{"compound": "Gd2B4O9", "space_group": "No. 2", "method": "r2SCAN and HSE06", "vibrational frequency with the highest IR intensity [cm^-1]": 936, "IR intensity of the most intense mode [km/mol]": 1396, "infrared intensity sum [km/mol]": 14363, "highest polar longitudinal optical phonon frequency [cm^-1]": 1430}
{"compound": "glaserite-type Rb3NaRu2O8", "method": "r2SCAN and HSE06", "vibrational frequency with the highest IR intensity [cm^-1]": 771, "IR intensity of the most intense mode [km/mol]": 2053, "infrared intensity sum [km/mol]": 4807, "highest polar longitudinal optical phonon frequency [cm^-1]": 890}
{"compound": "Zn5SeS4", "space_group": "No. 119", "method": "r2SCAN", "vibrational frequency with the highest IR intensity [cm^-1]": 273, "IR intensity of the most intense mode [km/mol]": 1401, "infrared intensity sum [km/mol]": 2547, "highest polar longitudinal optical phonon frequency [cm^-1]": 335}
{"compound": "TeS2", "space_group": "No. 5", "method": "r2SCAN+rVV10 and r2SCAN", "vibrational frequency with the highest IR intensity [cm^-1]": 164, "IR intensity of the most intense mode [km/mol]": 150, "infrared intensity sum [km/mol]": 279, "highest polar longitudinal optical phonon frequency [cm^-1]": 413}
{"compound": "BaLaAuS3", "space_group": "No. 63", "method": "r2SCAN+rVV10 and r2SCAN", "vibrational frequency with the highest IR intensity [cm^-1]": 167, "IR intensity of the most intense mode [km/mol]": 785, "infrared intensity sum [km/mol]": 2208, "highest polar longitudinal optical phonon frequency [cm^-1]": 280}
{"compound": "BaAgNiF6", "space_group": "No. 5", "method": "r2SCAN+U and HSE06", "vibrational frequency with the highest IR intensity [cm^-1]": 358, "IR intensity of the most intense mode [km/mol]": 379, "infrared intensity sum [km/mol]": 1858, "highest polar longitudinal optical phonon frequency [cm^-1]": 488}
{"compound": "NiCo2F6", "space_group": "No. 136", "method": "r2SCAN+U and HSE06", "vibrational frequency with the highest IR intensity [cm^-1]": 422, "IR intensity of the most intense mode [km/mol]": 969, "infrared intensity sum [km/mol]": 1976, "highest polar longitudinal optical phonon frequency [cm^-1]": 540}
{"compound": "Bi2NiPtO6", "space_group": "R3", "method": "r2SCAN+U and HSE06", "vibrational frequency with the highest IR intensity [cm^-1]": 529, "IR intensity of the most intense mode [km/mol]": 1320, "infrared intensity sum [km/mol]": 7856, "highest polar longitudinal optical phonon frequency [cm^-1]": 632}
{"compound": "SrTiN2", "space_group": "No. 129", "method": "r2SCAN", "vibrational frequency with the highest IR intensity [cm^-1]": 424, "IR intensity of the most intense mode [km/mol]": 4877, "infrared intensity sum [km/mol]": 7239, "highest polar longitudinal optical phonon frequency [cm^-1]": 848}
{"compound": "Ba2SnF8", "space_group": "No. 12", "method": "r2SCAN", "vibrational frequency with the highest IR intensity [cm^-1]": 231, "IR intensity of the most intense mode [km/mol]": 405, "infrared intensity sum [km/mol]": 2409, "highest polar longitudinal optical phonon frequency [cm^-1]": 635}
{"compound": "Han purple (BaCuSi2O6)", "space_group": "No. 139", "method": "r2SCAN and HSE06", "vibrational frequency with the highest IR intensity [cm^-1]": 1093, "IR intensity of the most intense mode [km/mol]": 1898, "infrared intensity sum [km/mol]": 6704, "highest polar longitudinal optical phonon frequency [cm^-1]": 1165}
{"compound": "PdB2O4", "space_group": "I-42d", "method": "r2SCAN", "vibrational frequency with the highest IR intensity [cm^-1]": 973, "IR intensity of the most intense mode [km/mol]": 1117, "infrared intensity sum [km/mol]": 6370, "highest polar longitudinal optical phonon frequency [cm^-1]": 1181}